Crystal, Symmetry, System, Method, Remark, Result
SbAsSe3, Pnma, -, r2SCAN+rVV10 shifted to the HSE06 gap, -, calculated onset above band gap 0.22 eV; onset of direct absorption at 10 per μm 1.53 eV; direct absorption at 589 nm 40 per μm; efficiency of an ideal solar cell 0.5 μm thick by direct absorption 25.1 %
CuAgIn2Se2Te2, P1, +1.5% shear strain between [010] and [100], hybrid DFT (HSE06), -, calculated smallest direct gap 0.895 eV; energy relative to the unstrained cell 0.526 meV/atom; shear stress 0.384 GPa
ordered GaSe0.5S0.5, P3m1, +1.5% uniaxial strain along [1-100], vdW-DF2, -, volume 26.3 Å³/atom
BAs, P63/mmc, -, MS-PBEl, -, density of states within about 0.2 eV of the Fermi level 0.307 states/eV per atom; mean Fermi velocity 11.70 10⁵ m/s; energy relative to the zinc blende structure 1064 meV/atom
GdY15O24, C2, "(0 0 1) surface plane, YO2-terminated, with O, 2 Y, O, YO2, YO3 and 2 Y beneath, from the bulk band edges", DFT (r2SCAN), -, surface ionization energy 5.21 eV
YVFe11, Imm2, -, r2SCAN+DMFT at 600 K with a fixed double counting, -, "magnetic ions' share of the states at the poorer edge of the gap by DMFT, taken as 0 if there is no gap or a wide band sets it 0.00 %; mean lasting moment of the Fe atoms by DMFT 1.21 μB"
Zr9S2, I41/amd, at 300 K, DFT (r2SCAN), -, cubic forces at classical thermal displacements percent of harmonic 15; four phonon percent of heat carrying phonons scattering 3; tunnelling percent of conductivity 9
Y8InSn5, I-4, -, DFT (r2SCAN), -, mean Bader charge (Y) 1.55 e; mean Bader charge (In) -2.00 e; mean Bader charge (Sn) -2.08 e
zinc-blende InP, F-43m, Si on In's site next to Sn on In's site, hybrid DFT (HSE06), -, net spin moment (charge +2) 0 μB
Na4MgWO6, Fdd2, (1 0 3) surface plane, r2SCAN+rVV10, -, surface energy 0.95 J/m2
ScTe, P63/mmc, "(11-20) surface plane, 10.2 Å film", hybrid DFT (HSE06), -, calculated band gap 0.00 eV
FrRbSeO3, P-3m1, -, DFT (r2SCAN), -, field gradient Vzz (Fr) 9.05 ×10²¹ V/m²; field gradient's asymmetry (Fr) 0.00; field gradient Vzz (Se) -32.5 ×10²¹ V/m²; field gradient's asymmetry (Se) 0.00; field gradient Vzz (O) 13.5 ×10²¹ V/m²; field gradient's asymmetry (O) 0.06
HfSiO4, I41/amd, Al–H complex (Al_Si–H_i), hybrid DFT (HSE06), shallow levels aren't counted, highest stable charge 1 e; lowest stable charge -2 e
C10H18O7, P21, -, r2SCAN+rVV10, -, energy above hull 193 meV/atom; cohesive energy 4.46 eV/atom; density 1.46 g/cm³
zinc blende ZnS, -, Cl–vacancy complex (Cl_S–Vac_S), hybrid DFT (HSE06), -, net spin moment (charge +3) 0 μB; net spin moment (charge +1) 0 μB
La4RhIn3, P4/mmm, -, DFT (r2SCAN), -, magnetic moment 0.03 μB/atom
SrHg (111)/Nb2O5 (100), -, -, r2SCAN+rVV10 with HSE06 band edges, this method failed a lab check: a barrier's change between two metals on one substrate, electron barrier 0.211 eV; hole barrier 3.90 eV
YCr4Al8, I4/mmm, -, DFT (r2SCAN), -, nearest neighbours (Cr–Cr) 2.60 Å; nearest neighbours (Cr–Al) 2.61 Å; nearest neighbours (Al–Al) 2.73 Å; nearest neighbours (Y–Al) 3.14 Å
Ti8NiRh3, P4/mmm, -, DFT (r2SCAN), -, states at the Fermi level 0.47 per eV per atom
KNa2BN2, I4/mmm, -, DFT (r2SCAN), -, vibrational free energy (50 K) 69 meV/atom; vibrational free energy (100 K) 66 meV/atom; vibrational free energy (200 K) 53 meV/atom; vibrational free energy (298 K) 32 meV/atom; vibrational free energy (600 K) -69 meV/atom; vibrational free energy (1000 K) -258 meV/atom
ε-Fe5Al8, -, "(1 1 0) surface plane, Al-terminated, with Fe3Al2 beneath", DFT (r2SCAN), -, tensile surface stress averaged over directions 1.9 N/m
Cs6OPo2, P-3m1, -, DFT (PBEsol), -, lowest optical phonon at the zone centre (negative if imaginary) 23.31 cm⁻¹; mean electronic relative permittivity 4.973; long-wavelength refractive index (mean over directions) 2.230
La4In2O, I4/mmm, -, DFT (r2SCAN), -, plasma frequency 1.60 eV; rms Fermi velocity 2.87 ×10⁵ m/s; resistivity times mean free path 59.5 ×10⁻¹⁶ Ω m²; lowest plasma frequency 1.51 eV; highest plasma frequency 1.76 eV; resistivity times mean free path along best axis 50.1 ×10⁻¹⁶ Ω m²
BaHf4S8, R-3m, "N substitutional on S (site 2 of 2), 1 in 16", hybrid DFT (HSE06), doubtful: it includes the strain energy of another functional's geometry, substitution energy 0.19 eV